Crystal; Space group; Theory; Result
NaLiGeTeO6; R3; HSE06; "cell volume V (hexagonal axes) 354.6 Å³; number of atoms in the cell 30; volume per atom 11.82 Å³"
Cd4FeOSe4; I-4, #82; PBEsol; "conventional cell volume 480.8 Å³; number of formula units Z 2"
BiSbNb2O8; Cm; LDA; "cell volume 312.9 Å³; number of formula units Z 2"
Ni2MoS2Se4; P3m1, #156; r2SCAN+rVV10; cell volume V (9 atoms) 171.9 Å³
NbMo3As4; Pm, #6; PET-MAD-S 1.6 (machine-learned potential); cell volume V (8 atoms) 134.0 Å³
KTlTe2; I4/mcm, #140; PET-OMAD-S+D3(BJ) (machine-learned potential); "cell volume 492.1 Å³; number of atoms in the cell 16"
BaAgNbSe4; P21/m; r2SCAN+rVV10; conventional cell volume (14 atoms) 400.5 Å³
Hf2SnN; R-3m; mBEEF; unit cell volume (hexagonal axes, Z = 3) 196.3 Å³
Ca6SnPbO2; Fm-3m, #225; MACE-MPA-0 (machine-learned potential); "cell volume (Z = 4) 934.8 Å³; volume per atom 23.37 Å³"
Cu2TeI5Br; P1, #1; PET-OMat-S+D3(BJ) (machine-learned potential); volume of the conventional unit cell (9 atoms) 294.8 Å³
Ca2YNbO6; P21, #4; r2SCANh; unit cell volume (Z = 2) 258.8 Å³
PbThCl3F3; P-6, #174; HSE06; "unit cell volume 173.0 Å³; number of atoms in the cell 8"
Mn2Pd5Co; P3m1, #156; SevenNet-l3i5 (machine-learned potential); "cell volume V (Z = 1) 119.1 Å³; volume per atom 14.88 Å³"
BaCaMgTe3; Cmcm, #63; PBEsol; "unit cell volume 794.4 Å³; number of atoms in the cell 24"
AlTi; P63/mmc, #194; vdW-DF-cx; volume of the unit cell (Z = 2) 66.41 Å³
V2Ga; I4/mmm; r²SCAN; "cell volume 82.15 Å³; number of atoms in the cell 6; volume per atom 13.69 Å³"
WIr; Cmmm; MACE-MPA-0 (machine-learned potential); "unit-cell volume (8 atoms) 122.5 Å³; volume per atom 15.31 Å³"
RuCo2TiSi8; P4/mmm, #123; LDA; "cell volume (12 atoms) 164.4 Å³; volume per atom 13.70 Å³"
Ga2AlP3; Cm, #8; PBEsol; cell volume V (Z = 4) 485.1 Å³
Zr5TiSn2; I4/mmm, #139; r2SCAN+SOC; "unit-cell volume 345.5 Å³; number of formula units Z 2"
SnHg3S4; P-43m, #215; PET-OMat-S (machine-learned potential); "volume of the unit cell 230.2 Å³; number of formula units Z 1; volume per atom 28.78 Å³"
Ag6SnSb; P4/mmm, #123; r²SCAN; "volume of the conventional unit cell 152.5 Å³; number of atoms in the cell 8"
Hf4InC2Sb; P-6m2, #187; rMS-RPBEl; "volume of the conventional unit cell (Z = 1) 138.9 Å³; volume per atom 17.37 Å³"
In2SbAs; P-4m2, #115; PET-OMat-S+D3(BJ) (machine-learned potential); "volume of the conventional unit cell 127.1 Å³; number of formula units Z 1"
Y3Cu11; Immm, #71; r²SCAN; unit cell volume (28 atoms) 432.6 Å³
Tl2PaSn2S6; C2/m, #12; r2SCAN+rVV10; "unit cell volume 615.6 Å³; number of formula units Z 2"
rock-salt stannous telluride; -; r2SCAN+rVV10; "cell volume V 253.6 Å³; number of atoms in the cell 8; volume per atom 31.70 Å³"
LaSc2FeO6; R3, #146; PBEsol; volume of the unit cell (hexagonal axes, 30 atoms) 366.1 Å³
Hg3ZnSe2Te2; Amm2, #38; LDA; "unit cell volume 468.2 Å³; number of formula units Z 2"
sodium tetrahydridogallate (NaGaH4); P42/nmc, #137; MACE-MPA-0 (machine-learned potential); "volume of the unit cell 157.4 Å³; number of formula units Z 2"
YCd5; F-43m, #216; r2SCAN+SOC; "unit cell volume 554.5 Å³; number of formula units Z 4; volume per atom 23.11 Å³"
lead(II) titanate (PbTiO3); Cmcm, #63; HSE06; "unit-cell volume 308.8 Å³; number of atoms in the cell 20"